Task: estimate the r²SCAN result for TiSi [Cmmm].
Answer: cell volume V (4 atoms) 57.59 Å³